Formula  Symmetry  Method  Result
orthorhombic VCoSi  Pnma  SevenNet-l3i5 (machine-learned potential)  volume of the conventional unit cell (Z = 4) 144.8 Å³
tetragonal Pu2TcPt3Si4  P-4m2  r2SCAN  volume of the conventional unit cell 173.5 Å³; number of atoms in the cell 10; volume per atom 17.35 Å³
hexagonal CuRu3  P-6m2  MACE-MPA-0 (machine-learned potential)  volume of the conventional unit cell (Z = 1) 54.20 Å³
tetragonal Re2AgIn  P4/mmm  PBEsol  volume of the conventional unit cell 64.98 Å³; number of formula units Z 1; volume per atom 16.25 Å³
rhombohedral V2Fe2Co3  R3m  r2SCAN  volume of the conventional unit cell (hexagonal axes, Z = 3) 250.1 Å³
La3RhC4  C2/m  r2SCAN  volume of the conventional unit cell (Z = 2) 285.4 Å³
orthorhombic Ta14NbIr  Cmmm  r2SCAN  volume of the conventional unit cell (32 atoms) 565.8 Å³
B1 HfN  -  LDA  volume of the conventional unit cell (Z = 4) 89.42 Å³; volume per atom 11.18 Å³
orthorhombic Au8Ga  Immm  r2SCAN  volume of the conventional unit cell (Z = 2) 312.3 Å³; volume per atom 17.35 Å³
rhombohedral Pb2SnTiO6  R3m  PBEsol  volume of the conventional unit cell (hexagonal axes, 30 atoms) 389.3 Å³
rhombohedral HfTi4Ta3N8  R-3m  r2SCAN  volume of the conventional unit cell (hexagonal axes) 489.6 Å³; number of formula units Z 3
tetragonal Ga3N2As  I-4m2  r2SCAN  volume of the conventional unit cell (12 atoms) 174.6 Å³
trigonal Sr3Sc2TiO9  P-3m1  PBEsol  volume of the conventional unit cell 194.9 Å³; number of atoms in the cell 15; volume per atom 12.99 Å³
Zr4TiBi3  Cmcm  PBE  volume of the conventional unit cell 750.4 Å³; number of formula units Z 4
cubic BaSrTiZrO6  F-43m  PBEsol  volume of the conventional unit cell 529.4 Å³; number of formula units Z 4; volume per atom 13.23 Å³
orthorhombic Lu7Ru2Te2  Imm2  r2SCAN  volume of the conventional unit cell 545.8 Å³; number of formula units Z 2
cubic LaTiO3  Pm-3m  PET-MAD-S 1.6 (machine-learned potential)  volume of the conventional unit cell 60.69 Å³; number of formula units Z 1
monoclinic ordered PbMg0.5Cd0.5SnSe3  C2  r2SCAN  volume of the conventional unit cell 633.5 Å³; number of atoms in the cell 24; volume per atom 26.39 Å³
tetragonal CoNi2Si6  I4/mmm  GFN1-xTB (tight binding)  volume of the conventional unit cell 261.6 Å³; number of atoms in the cell 18
monoclinic Sc6SbSe5  C2/m  PET-OMat-S (machine-learned potential)  volume of the conventional unit cell 513.8 Å³; number of atoms in the cell 24
Ag3PO4  P-43m  MACE-MPA-0 (machine-learned potential)  volume of the conventional unit cell 120.0 Å³; number of formula units Z 1
cubic CePdF6  Fm-3m  r2SCAN  volume of the conventional unit cell 640.3 Å³; number of atoms in the cell 32
tetragonal ScAu2Sb  I4/mmm  mBEEF  volume of the conventional unit cell 155.4 Å³; number of formula units Z 2
Zr4BN2  Cmcm  r²SCAN+rVV10  volume of the conventional unit cell (28 atoms) 396.8 Å³; volume per atom 14.17 Å³
monoclinic BaSrCa2Se4  P2/m  r²SCAN+rVV10  volume of the conventional unit cell 235.2 Å³; number of formula units Z 1
rhombohedral Hf2AlN  R3m  PBEsol  volume of the conventional unit cell (hexagonal axes) 184.7 Å³; number of formula units Z 3
trigonal SrZr2ON2  P-3m1  r2SCAN  volume of the conventional unit cell (6 atoms) 82.20 Å³
orthorhombic CaCdHgF6  Imm2  PBEsol  volume of the conventional unit cell (18 atoms) 243.1 Å³; volume per atom 13.51 Å³
V2OCl4  P-1  r²SCAN+U+rVV10  volume of the conventional unit cell (Z = 4) 626.9 Å³; volume per atom 22.39 Å³
Cu5AsBr12  C2/m  r²SCAN+U+rVV10  volume of the conventional unit cell (Z = 2) 902.2 Å³
monoclinic ZnSnSbAs  Cc  r²SCAN+rVV10  volume of the conventional unit cell 445.8 Å³; number of formula units Z 4
orthorhombic Nb2O5  Pmmn  r²SCAN+D3(BJ)  volume of the conventional unit cell (14 atoms) 195.1 Å³